{"formula": "KBrO3", "sg": "R3m", "xc": "r2SCAN+rVV10", "net moment [μB/formula unit]": 0.00}
{"formula": "monoclinic RuVO4", "sg": "Cm, no. 8", "xc": "r²SCAN", "remark": "the magnetic order is undecided", "net moment [μB/formula unit]": 0.00}
{"formula": "monoclinic Ag2Zn3F8", "sg": "C2/m, no. 12", "xc": "r²SCAN", "net moment [μB/formula unit]": 0.00}
{"formula": "hexagonal Cu2MnAlO5", "sg": "P63/mmc, no. 194", "xc": "r²SCAN", "remark": "another spin order may be lower", "net moment [μB/formula unit]": 5.34}
{"formula": "hexagonal magnesium metasilicate", "sg": "P63/mmc, no. 194", "xc": "r²SCAN", "net moment [μB/formula unit]": 0.00}
{"formula": "cubic LiEu2In", "sg": "Fm-3m, no. 225", "xc": "r²SCAN", "net moment [μB/formula unit]": 0.00}
{"formula": "Er3Al5O12 garnet", "xc": "r2SCANh", "remark": "4f moments left out", "net moment [μB/formula unit]": 0.00}
{"formula": "orthorhombic HgGa4Sb4Te", "sg": "Pmn21, no. 31", "xc": "HSE06+D3", "net moment [μB/formula unit]": 0.00}
{"formula": "tetragonal Hg2Cd2ZnTe5", "sg": "I-4m2, no. 119", "xc": "r2SCAN+rVV10", "net moment [μB/formula unit]": 0.00}
{"formula": "cubic Ru3Si", "sg": "Fm-3m, no. 225", "xc": "AM05", "net moment [μB/formula unit]": 1.50}
{"formula": "tetragonal CsKTl2Cl4", "sg": "I4/mmm, no. 139", "xc": "r²SCAN", "net moment [μB/formula unit]": 0.00}
{"formula": "ZrCuAl3", "sg": "P4/mmm", "xc": "r²SCAN", "net moment [μB/formula unit]": 0.00}